Cr2MnGeSe6 in R3, rhombohedral by DFT (r2SCAN) => ratio of bulk to shear moduli (K/G) 1.88, longitudinal speed of sound 4.77 km s⁻¹, transverse speed of sound 2.66 km s⁻¹, average sound speed v_avg 2.97 km s⁻¹, Debye temperature θD 320 K, κL,min 0.74 W m⁻¹ K⁻¹
Zn3PdCa2 in R-3m, rhombohedral by r2SCAN+SOC => cell volume per atom 19.1 Å³/atom
RuRb3H7 in Fmm2, orthorhombic by DFT (r2SCAN) => formation energy from the elements -0.32 eV atom⁻¹
Hf4InN in P2/m, dilute Mg solute by DFT (r2SCAN) => E_sol(Mg) 0.19 eV, ΔH_sol(Mg) at saturation 0.19 eV, relaxation volume of the Mg solute -0.3 Å^3
bixbyite indium oxide in Ia-3, cubic, C-Zn pair (CO–ZnIn) by hybrid DFT (HSE06) (remark: C_O–Zn_In(+5) may not be converged) => net magnetic moment of the defect with charge +5 0 μB
Ga2AgS4 in P-42m, tetragonal by DFT (r2SCAN) => unscreened intraband plasma energy 2.48 eV, lowest bare plasma energy over all polarisations 1.08 eV, lowest-energy plasmon 1.47 eV, width Δ(ħω) of the transparency band above the plasmon 0.00 eV, solar absorptance of an opaque sample 76 %, VLT (10 nm film) 87 %
NiSc2Ge2 in C2/m, monoclinic by DFT (r2SCAN) => stiffness matrix element C11 198 GPa, stiffness matrix element C12 73.6 GPa, stiffness matrix element C13 68.0 GPa, stiffness matrix element C22 209 GPa, stiffness matrix element C23 73.9 GPa, stiffness matrix element C33 197 GPa
Zr2MgCN2 in R3m, rhombohedral by hybrid DFT (HSE06) => calculated band gap 1.28 eV
BeCu2GeTe4 in I-4, tetragonal by HSE06+SOC => ratio of a-axis electrical conductivity to relaxation time at 300 K without doping 6.7e-05 ×10¹⁸ per Ω m s, ratio of a-axis electrical conductivity to relaxation time at 600 K without doping 0.029 ×10¹⁸ per Ω m s, ratio of a-axis electrical conductivity to relaxation time at 900 K without doping 0.29 ×10¹⁸ per Ω m s, c-axis electrical conductivity per relaxation time σ/τ of the undoped material at 300 K 6.3e-05 ×10¹⁸ per Ω m s, c-axis electrical conductivity per relaxation time σ/τ of the undoped material at 600 K 0.028 ×10¹⁸ per Ω m s, c-axis electrical conductivity per relaxation time σ/τ of the undoped material at 900 K 0.28 ×10¹⁸ per Ω m s
CePbLi2Br8 in P-1, triclinic by r2SCAN+rVV10 => energy above hull (E_hull) 42 meV per atom, cohesive energy 3.41 eV atom⁻¹, theoretical density 4.40 g/cc, ΔEf with SOC -1.510 eV atom⁻¹
Ti2Ni2SnSb in I-42d, at 600 K by DFT (r2SCAN) (remark: metallic, and in good metals electrons carry most of the heat; the lattice part leaves out scattering by electrons, so may be too high) => a-axis phonon thermal conductivity κph 6.0 W m⁻¹ K⁻¹, lattice thermal conductivity along [010] 6.0 W m⁻¹ K⁻¹, κL along c 5.9 W m⁻¹ K⁻¹
AgTl2GaF6 in P-3m1 by DFT (r2SCAN) => static relative permittivity 14.7